Simulation summary

At the DFT (r2SCAN) level, La2Pd4In3 in Cmce, orthorhombic shows a mean Bader basin volume (La) of 22.5 Å³, a mean Bader basin volume (Pd) of 22.0 Å³ and a mean Bader basin volume (In) of 20.7 Å³.

According to DD-RSH-CAM, the As vacancy in BaAs2 in Pc, monoclinic (Wyckoff position 2a (0.11, 0.49, 0.24)) has a transition level above valence band (+1/-1) of 0.55 eV and a transition level below conduction band (+1/-1) of 0.23 eV.

At the DFT (r2SCAN) level, Sc5HfAu6 in Immm, orthorhombic shows a wavelength (dip in reflectance) of 500 nm and a reflectance (dip in reflectance) of 28 %.

At the HSE06+SOC level, Ba2TiSe3S in Immm, orthorhombic shows a undoped conductivity over relaxation time (c, 300 K) of 0.0010 ×10¹⁸ per Ω m s, a undoped conductivity over relaxation time (c, 600 K) of 0.070 ×10¹⁸ per Ω m s and a undoped conductivity over relaxation time (c, 900 K) of 0.32 ×10¹⁸ per Ω m s.